Computed values

Compound & Space group & System & Theory & Result \\
\hline
Eu-Ti-Pt compound Eu$_{3}$TiPt$_{4}$ & P4/mmm, No. 123 & - & HSE & DOS spin polarization near E$_{F}$ -1.49 %; largest atomic spin magnetic moment 6.957 μB \\
Hf3VCN3 & Pmmm & - & GGA-PBEsol & DOS spin polarization near E$_{F}$ 27.66 %; Hill shear modulus 177.4 GPa; VRH Young's modulus 443.5 GPa; ν$_{VRH}$ 0.250; v$_{L}$ (polycrystal) 6.645 km/s; aggregate shear-wave velocity V$_{S}$ 3.836 km/s \\
Eu-Ca compound EuCa$_{6}$ & R$\bar{3}$, No. 148 & +2.4% biaxial strain in the (0001) plane & GGA-PBEsol & DOS spin polarization near E$_{F}$ 12.15 %; largest atomic spin magnetic moment 7.146 μB; elastic strain energy 6.230 meV atom⁻¹; mean in-plane stress σ$_{∥}$ (positive = tensile) 0.954 GPa \\